| compound | space group | method | remark | result |
|---|---|---|---|---|
| monoclinic Mg2SnSiN4 | Pc | PET-OMat-S+D3(BJ) (machine-learned potential) | - | cell volume V 195.2 Å³; number of formula units Z 2; volume per atom 12.20 Å³ |
| In2Ga2AlAs5 | Imm2 | r2SCAN+D3(BJ) | - | cell volume V (20 atoms) 491.1 Å³ |
| AuCu3-type ThSn3 | - | DFT (r2SCAN) | - | cell volume V (4 atoms) 107.0 Å³ |
| monoclinic Ba2Ho(BO3)2Cl | P2_1/m | DFT (r2SCAN) | - | cell volume V (24 atoms) 381.1 Å³; volume per atom 15.88 Å³ |
| trigonal VSe2 | P-3m1 | PBE+D3(BJ) | not the ground state | cell volume V 56.31 Å³; number of atoms in the cell 3 |
| Nb2CuZn | P4/mmm | DFT (r2SCAN) | - | cell volume V 61.40 Å³; number of atoms in the cell 4; volume per atom 15.35 Å³ |
| rhombohedral CuZn7Al7GeP8S8 | R3m | r2SCANh | - | cell volume V (hexagonal axes, 96 atoms) 1902 Å³; volume per atom 19.81 Å³ |
| hexagonal MnNi3 | P6_3/mmc | DFT (r2SCAN) | - | cell volume V (Z = 2) 89.84 Å³ |
| marcasite LiO2 | Pnnm | DFT (r2SCAN) | - | cell volume V 53.76 Å³; number of atoms in the cell 6; volume per atom 8.960 Å³ |
| tetragonal AuPd2 | I4/mmm | DFT (r2SCAN) | - | cell volume V 94.97 Å³; number of formula units Z 2; volume per atom 15.83 Å³ |
| rock-salt LaSe | Fm-3m | MACE-MPA-0 (machine-learned potential) | - | cell volume V (Z = 4) 227.1 Å³; volume per atom 28.38 Å³ |
| tetragonal ZrTiSi | I4/mmm | DFT (PBEsol) | - | cell volume V (12 atoms) 204.7 Å³ |
| La2In9Ga3 | Cm | DFT (PBEsol) | - | cell volume V 689.6 Å³; number of formula units Z 2 |
| Al2TiO5 | Pnma | DFT (r2SCAN) | - | cell volume V 357.8 Å³; number of formula units Z 4; volume per atom 11.18 Å³ |
| CaSO4 | I-4 | DFT (r2SCAN) | - | cell volume V (Z = 2) 151.9 Å³ |
| orthorhombic KCu2BeS3 | Pmm2 | DFT (r2SCAN) | - | cell volume V (Z = 1) 125.0 Å³; volume per atom 17.86 Å³ |
| Pd6Sn2B | Fm-3m | DFT (r2SCAN) | - | cell volume V 553.0 Å³; number of formula units Z 4; volume per atom 15.36 Å³ |
| hexagonal K6MgTe4 | P6_3mc | DFT (PBE) | - | cell volume V 911.1 Å³; number of atoms in the cell 22; volume per atom 41.41 Å³ |
| monoclinic AlBN2 | Cm | rev-vdW-DF2 | - | cell volume V (8 atoms) 72.77 Å³ |
| pyrite-type PtAs2 | - | DFT (r2SCAN) | - | cell volume V 217.0 Å³; number of atoms in the cell 12; volume per atom 18.08 Å³ |
| rhombohedral TaVMoC2 | R3m | DFT (PBE) | - | cell volume V (hexagonal axes, Z = 3) 173.6 Å³ |
| monoclinic Bi3SbSe2Te4 | Pm | HSE06+D3(BJ) | - | cell volume V (Z = 1) 301.0 Å³ |
| rhombohedral Ti2V3Ni | R-3m | DFT (r2SCAN) | - | cell volume V (hexagonal axes) 253.4 Å³; number of formula units Z 3 |
| monoclinic AuAlS2 | C2 | DFT (r2SCAN) | - | cell volume V 360.3 Å³; number of formula units Z 4 |